Calculated properties

Within r2SCAN meta-GGA, La3NiIn5 in P-62m, hexagonal is found to have a plasma frequency ω_p of 2.12 eV, a root-mean-square Fermi velocity of 3.14 ×10⁵ m/s, an interconnect figure of merit ρλ of 38.0 ×10⁻¹⁶ Ω m², an ω_p,min of 1.90 eV, a plasma frequency along the direction where it is highest of 2.22 eV and a product of bulk resistivity and mean free path (ρ_0λ) along the optimal axis of 36.9 ×10⁻¹⁶ Ω m².
Within r2SCAN meta-GGA, BaCaCuSi3 in Fmmm, orthorhombic is found to have a plasma frequency ω_p of 1.49 eV, a root-mean-square Fermi velocity of 3.44 ×10⁵ m/s, an interconnect figure of merit ρλ of 81.5 ×10⁻¹⁶ Ω m², an ω_p,min of 0.96 eV, a plasma frequency along the direction where it is highest of 2.12 eV and a product of bulk resistivity and mean free path (ρ_0λ) along the optimal axis of 42.4 ×10⁻¹⁶ Ω m².
Within r2SCAN meta-GGA, Sc6NbO12 in R-3, rhombohedral is found to have a plasma frequency ω_p of 0.91 eV, a root-mean-square Fermi velocity of 0.92 ×10⁵ m/s, an interconnect figure of merit ρλ of 60.0 ×10⁻¹⁶ Ω m², an ω_p,min of 0.87 eV, a plasma frequency along the direction where it is highest of 0.93 eV and a product of bulk resistivity and mean free path (ρ_0λ) along the optimal axis of 56.4 ×10⁻¹⁶ Ω m².
Ti2NbAl5 in I4/mmm, tetragonal was studied in r2SCAN meta-GGA, where its plasma frequency ω_p equals 3.61 eV, its root-mean-square Fermi velocity equals 3.50 ×10⁵ m/s, its interconnect figure of merit ρλ equals 14.1 ×10⁻¹⁶ Ω m², its ω_p,min equals 3.19 eV, its plasma frequency along the direction where it is highest equals 3.80 eV and its product of bulk resistivity and mean free path (ρ_0λ) along the optimal axis equals 12.6 ×10⁻¹⁶ Ω m².
Within r2SCAN meta-GGA, Ba3Ag4Al7 in C2/m is found to have a plasma frequency ω_p of 3.03 eV, a root-mean-square Fermi velocity of 4.69 ×10⁵ m/s, an interconnect figure of merit ρλ of 27.1 ×10⁻¹⁶ Ω m², an ω_p,min of 2.12 eV, a plasma frequency along the direction where it is highest of 4.02 eV and a product of bulk resistivity and mean free path (ρ_0λ) along the optimal axis of 17.5 ×10⁻¹⁶ Ω m².
Within r2SCAN meta-GGA, CrMnNi4Sn2 in R-3m is found to have a plasma frequency ω_p of 4.62 eV, a root-mean-square Fermi velocity of 4.45 ×10⁵ m/s, an interconnect figure of merit ρλ of 11.4 ×10⁻¹⁶ Ω m², an ω_p,min of 4.01 eV, a plasma frequency along the direction where it is highest of 4.89 eV and a product of bulk resistivity and mean free path (ρ_0λ) along the optimal axis of 10.3 ×10⁻¹⁶ Ω m².
Within r2SCAN meta-GGA, ZrPd2P2 in P-3m1 is found to have a plasma frequency ω_p of 5.71 eV, a root-mean-square Fermi velocity of 5.61 ×10⁵ m/s, an interconnect figure of merit ρλ of 9.16 ×10⁻¹⁶ Ω m², an ω_p,min of 5.50 eV, a plasma frequency along the direction where it is highest of 6.11 eV and a product of bulk resistivity and mean free path (ρ_0λ) along the optimal axis of 8.21 ×10⁻¹⁶ Ω m².
Mo3Mn3N in Fd-3m, cubic was studied in r2SCAN meta-GGA, where its plasma frequency ω_p equals 1.90 eV, its root-mean-square Fermi velocity equals 2.22 ×10⁵ m/s, its interconnect figure of merit ρλ equals 32.1 ×10⁻¹⁶ Ω m² and its spin polarization P of the electric current equals 33 %.
Within r2SCAN meta-GGA, Ti2Pd9Au in P4/mmm, tetragonal is found to have a plasma frequency ω_p of 3.75 eV, a root-mean-square Fermi velocity of 4.03 ×10⁵ m/s, an interconnect figure of merit ρλ of 17.0 ×10⁻¹⁶ Ω m², an ω_p,min of 2.28 eV, a plasma frequency along the direction where it is highest of 4.30 eV and a product of bulk resistivity and mean free path (ρ_0λ) along the optimal axis of 13.6 ×10⁻¹⁶ Ω m².
Within r2SCAN meta-GGA, Ba2Pt8P in Amm2 is found to have a plasma frequency ω_p of 3.14 eV, a root-mean-square Fermi velocity of 4.44 ×10⁵ m/s, an interconnect figure of merit ρλ of 23.2 ×10⁻¹⁶ Ω m², an ω_p,min of 2.32 eV, a plasma frequency along the direction where it is highest of 4.07 eV and a product of bulk resistivity and mean free path (ρ_0λ) along the optimal axis of 14.2 ×10⁻¹⁶ Ω m².
AgCu3Mn4O12 in Im-3, cubic was studied in r²SCAN+U, where its plasma frequency ω_p equals 1.45 eV, its root-mean-square Fermi velocity equals 1.25 ×10⁵ m/s, its interconnect figure of merit ρλ equals 30.7 ×10⁻¹⁶ Ω m² and its spin polarization P of the electric current equals 88 %.
Within r2SCAN meta-GGA, α-scandium is found to have a plasma frequency ω_p of 3.12 eV, a root-mean-square Fermi velocity of 3.35 ×10⁵ m/s, an interconnect figure of merit ρλ of 17.2 ×10⁻¹⁶ Ω m², an ω_p,min of 2.78 eV, a plasma frequency along the direction where it is highest of 3.70 eV and a product of bulk resistivity and mean free path (ρ_0λ) along the optimal axis of 12.1 ×10⁻¹⁶ Ω m².